DFT results

[r²SCAN+U] CrSn2O5 (space group #2): chromium 3d density of states at the Fermi energy per eV per chromium atom = 0.92, tin 5s density of states at the Fermi energy per eV per tin atom = 0.048, tin 5p density of states at the Fermi energy per eV per tin atom = 0.014, oxygen 2p density of states at the Fermi energy per eV per oxygen atom = 0.058
[r²SCAN] CrB-type LuGa (remark: the magnetic order is undecided): net spin moment = 0.10 μB/atom
[r²SCAN+rVV10] I41/a BaWO4(001) with a Fm-3m Au(100) overlayer: minimum interfacial distance = 2.58 Å, interfacial dipole = 0.85 eV
[r²SCAN] rock-salt YP (space group Fm-3m), (111) surface, ending in half a plane of Y over P: work function = 1.78 eV
[r²SCAN+rVV10] P4/nmm Ta2Se(001) with a Fm-3m ScS(100) overlayer: work of separation = 0.579 J/m², minimum interfacial distance = 3.05 Å, contact potential difference Φ(ScS) − Φ(Ta2Se) = -1.01 eV
[HSE06 with spin–orbit coupling] LiY(CN2)2 (space group #60), conduction electrons: thermopower S with 1e+18 carriers/cm³ at 300 K = -643 μV/K, thermopower S with 1e+19 carriers/cm³ at 300 K = -446 μV/K, thermopower S with 1e+20 carriers/cm³ at 300 K = -258 μV/K, thermopower S with 1e+21 carriers/cm³ at 300 K = -115 μV/K
[PBEsol] MgNi2IrO6 (space group #146), neutral argon interstitial (Ar_i), supercell size: 40 atoms, reference: pure elements: defect formation energy = 7.33 eV
[r²SCAN+rVV10] a-Ga19As36Se45 (remark: a learned potential made the glass; this method failed its lab check; its conductivities tend to be low): k_AF (T = 600 K) = 0.181 W/m·K
[r²SCAN shifted to the HSE06 gap] NaAlOSe (space group #26): photon energy hν at the 1 per micron onset of direct absorption = 4.34 eV, calculated onset energy in excess of the band gap E_g = 0.34 eV, photon energy hν at the 10 per micron onset of direct absorption = 5.18 eV, direct-transition absorption coefficient α(589 nm) = 0.00 per μm, ideal PCE at 0.5 μm absorber thickness (direct transitions only) = 0.0 %
[HSE06 with spin-orbit coupling] Ba2Pb (space group P63/mmc): E_g (HSE06+SOC) = 0.00 eV, E_inv (HSE06, negative for inverted bands) = -1.16 eV, HSE06 topological band gap = 0.00 eV
[r²SCAN] Sr2Mn2O4Te (space group Pnma): formation energy per atom = -2.39 eV atom⁻¹
[r²SCAN+rVV10] CdInSbTe (space group #160), self-trapped hole polaron (remark: no self-trapped carrier was found): polaron self-trapping energy = 0.00 eV
[r²SCAN+rVV10] P2/c ScNbO4(010) with a P4/nmm TaMoN(001) overlayer, fit 2: minimum interfacial distance = 2.08 Å, interfacial dipole = -0.651 eV
[r²SCAN] La6In3PSe2 (space group C2/m): K_0 = 55 GPa
[r²SCAN] SrPdIn3 (space group #62): absolute value of the nuclear quadrupole coupling constant of palladium = 12.9 MHz, Pd NQR frequency ν_NQR (highest line) = 3.74 MHz
[r²SCAN+D3(BJ)] Hf3S2SeTe3 (space group R3), sheet, 1 layer: cleavage energy E_cl = 0.33 J/m²
[r²SCAN+rVV10] R-3m Sb2Te2Se(0001) with a P63/mmc Ti3Al(0001) overlayer (remark: this method failed a lab check: work of separation): work of separation = 1.43 J/m²
[r²SCAN+rVV10] C17H13ClFNO3 (space group #2): cell volume per atom = 10.1 Å³ per atom
[r²SCAN+rVV10] BiSbAs2 (space group #26): net spin moment = 0.00 μB/atom
[r²SCAN+rVV10] Rb3BP2 (space group #15): calculated band gap = 2.05 eV
[r²SCAN] W2RhIr (space group #47): ρλ along the worst axis = 9.35 ×10⁻¹⁶ Ω m²
[r²SCAN] TaVW (space group #74): R at λ = 450 nm = 62 %, R at λ = 550 nm = 62 %, R at λ = 633 nm = 60 %, R at λ = 650 nm = 59 %
[vdW-DF] RbAuS2 (space group #127): calculated band gap = 1.20 eV
[r²SCAN0] karrooite (MgTi2O5) (space group Cmcm): calculated largest energy gap near the Fermi level = 5.648 eV, calculated energy gap between occupied and unoccupied states = 5.648 eV; vs lab value: band gap = 3.6 eV (298 K)
[r²SCAN0] Cu2MgCl4 (space group #39), 0.5 GPa: calculated band gap = 3.89 eV
[r²SCAN] Hf2RhIn (space group #123): perceptual lightness L* = 76, CIE a* = 1, b* = 2, colour coordinate C* (CIELAB) = 2
[LDA] U2Rh2Ga (space group P4/mbm): net spin moment = 0.31 μB/atom
[PET-OMat-S (machine-learned potential)] PdPt2NiGe2 (space group #156): cell volume per atom = 15.3 Å³ per atom
[r²SCAN+rVV10 with HSE06 band edges] ordered Mg0.5Zn0.5Te (space group #115), terbium substitutional on zinc (Tb_Zn) (remark: further charges may be stable): number of unpaired non-4f electrons (q = +1) = 0.00, number of unpaired non-4f electrons (q = 0) = 1
[r²SCAN+rVV10 with HSE06 band edges] I-43d Bi4Ge3O12(110) on Fm-3m Ar(110): valence band offset E_v(Bi4Ge3O12) − E_v(Ar) = 3.70 eV, conduction band offset E_c(Bi4Ge3O12) − E_c(Ar) = -2.12 eV
[r²SCAN+rVV10] La6Bi2PTe3 (space group #12): density of states at the Fermi energy including spin-orbit interaction = 0.41 per eV per atom
[r²SCAN+rVV10] Pm-3m TiRe(100) with a Fm-3m Pt(100) overlayer: work of separation = 5.92 J/m², minimum interfacial distance = 2.50 Å, contact potential difference Φ(Pt) − Φ(TiRe) = 2.36 eV